Simulation summary

At the r2SCAN level, tetragonal Pr2Fe2O3Se2 in I4/mmm shows a bulk over shear modulus of 1.91, a longitudinal sound speed of 4.83 km/s, a transverse sound speed of 2.68 km/s, a mean sound speed of 2.99 km/s, a Debye temperature of 345 K and a minimum lattice thermal conductivity of 0.86 W/(m K). According to r2SCAN+U, FeTe6O13 in P-1 has a field gradient Vzz (Fe) of -17.8 ×10²¹ V/m² and a field gradient's asymmetry (Fe) of 0.93. At the r2SCAN level, cubic Y6Al2CH in Fm-3m shows an energy of formation of -0.4 eV/atom. According to r2SCAN shifted to the HSE06 gap, monoclinic Tl2CdF8 in C2/m has an onset of direct absorption at 1 per μm of 4.25 eV, a calculated onset above band gap of 0.66 eV, an onset of direct absorption at 10 per μm of 5.06 eV, a direct absorption at 589 nm of 0.00 per μm and an efficiency of an ideal solar cell 0.5 μm thick by direct absorption of 0.1 %. According to G0W0+BSE, tetragonal CaTiO3 in I4/mcm (+0.8% uniaxial strain along [100]) has a binding energy of the lowest direct exciton of 0.488 eV and a refractive index at 589 nm with excitons of 2.439. In the lab, unstrained CaTiO3 (perovskite, Pnma) shows a refractive index of 2.34 (natural mineral). According to r2SCAN, a monoclinic W3Mo(011) slab in P2/m (top layer half a plane of Mo, then W) has a tensile surface stress averaged over directions of 3.3 N/m. At the r2SCAN level, orthorhombic Ba2Zn5Ge in Cmcm shows a colour CIELAB (L*) of 81, a colour CIELAB (a*) of 4, a colour CIELAB (b*) of 9 and a colour CIELAB (C*) of 9. At the r2SCAN level, trigonal TiCo2PdSi5 in P3m1 shows a density of states within about 0.2 eV of the Fermi level of 0.417 states/eV per atom. According to r2SCAN, monoclinic CsNaCeO3 in P21/m has a distance to the next valence band of 0.06 eV. According to AM05, tetragonal tungstic oxide in P4/nmm (+1.5% shear deformation between [001] and [110]) has an energy relative to the unstrained cell of 0.573 meV/atom and a shear stress of 0.875 GPa. According to r2SCAN+U, trigonal BaCrAsO6 in P312 has a nearest neighbours (As–O) of 1.83 Å, a nearest neighbours (Cr–O) of 1.86 Å and a nearest neighbours (Ba–O) of 2.70 Å. According to r2SCAN, tetragonal Mg3Pt12Sb in P4/mmm has an absorption of a small sphere in water (400 to 700 nm) of 12 μm²/μm³ and an absorption of a small sphere in water (700 to 1350 nm) of 3.7 μm²/μm³. At the r2SCAN with HSE06 band edges level, the point defect Si_B in orthorhombic CsNbB2O6 in Pmn21 shows a unpaired electrons (charge +1) of 0.00, a unpaired electrons (charge 0) of 1 and a unpaired electrons (charge -1) of 0.00. According to r2SCAN+rVV10, Y2H2BrCl3 in P3m1 has an energy above hull of 1 meV/atom, a cohesive energy of 4.37 eV/atom and a density of 3.78 g/cm³. According to r2SCAN, tetragonal CaPd2Zn2 in I4/mmm (remark: metallic, and in good metals electrons carry most of the heat) has a bulk over shear modulus of 3.16, a longitudinal sound speed of 4.28 km/s, a transverse sound speed of 2.02 km/s, a mean sound speed of 2.27 km/s, a Debye temperature of 256 K and a minimum lattice thermal conductivity of 0.66 W/(m K). At the r2SCAN+rVV10 level, monoclinic Ba2SnTe2Se2 in P21/m shows an energy above hull of 0.0 meV/atom, a cohesive energy of 4.10 eV/atom, a density of 5.43 g/cm³ and a formation energy with spin-orbit coupling of -1.474 eV/atom.